At the GGA-PBE level, ZrSiN2O (Cc, monoclinic) shows a unit cell volume (20 atoms) of 313.1 Å³ and a volume per atom of 15.65 Å³. At the r²SCAN level, CrIr2Ni (I-4m2, tetragonal) shows a unit cell volume of 104.2 Å³ and a number of formula units Z of 2. At the r²SCAN level, SrCaPrSbO6 (P-1, triclinic) shows a unit cell volume of 288.6 Å³ and a number of atoms in the cell of 20. At the r²SCAN level, Ti2CoRhAs2 (Pm) shows a unit cell volume (24 atoms) of 373.9 Å³. At the MACE-MPA-0 (machine-learned potential) level, RuNi4 (R-3m) shows a unit cell volume (hexagonal axes) of 175.3 Å³, a number of formula units Z of 3 and a volume per atom of 11.68 Å³. At the r²SCAN level, TiVGeC (P63mc, hexagonal) shows a unit cell volume (8 atoms) of 99.92 Å³ and a volume per atom of 12.49 Å³. According to MACE-MPA-0 (machine-learned potential), Al8P5As3 (Pm) has a unit cell volume of 345.5 Å³ and a number of atoms in the cell of 16. According to GGA-PBE, PaB12 (Fm-3m, cubic) has a unit cell volume (52 atoms) of 421.7 Å³. According to GGA-PBEsol, Sc2Y2AlN5 (R3m, rhombohedral) has a unit cell volume (hexagonal axes) of 355.3 Å³ and a number of atoms in the cell of 30. At the rigid-ion Morse (force field) level, Ba3SrGe2O8 (Amm2) shows a unit cell volume of 400.1 Å³ and a number of formula units Z of 2. According to GFN1-xTB (tight binding), CoNiSi2 (Pmc21, orthorhombic) has a unit cell volume of 103.6 Å³, a number of atoms in the cell of 8 and a volume per atom of 12.95 Å³. At the r²SCAN level, WRe8C (P3m1, trigonal) shows a unit cell volume (Z = 1) of 139.0 Å³ and a volume per atom of 13.90 Å³. At the MS-PBEl level, Ag2CdSiSTe3 (Cm, monoclinic) shows a unit cell volume of 464.9 Å³, a number of formula units Z of 2 and a volume per atom of 29.06 Å³. According to MACE-MPA-0 (machine-learned potential), PtNiCu2Al4 (Pmm2, orthorhombic) (remark: doubtful: it relaxed to a cell whose proportions differ from the given one's by over 8%) has a unit cell volume (8 atoms) of 106.9 Å³. According to r²SCAN, In4Al2PAs5 (P3m1) has a unit cell volume (Z = 1) of 312.9 Å³ and a volume per atom of 26.08 Å³. At the MACE-MPA-0 (machine-learned potential) level, Ni2AlAs (Pmc21, orthorhombic) shows a unit cell volume of 109.3 Å³ and a number of atoms in the cell of 8.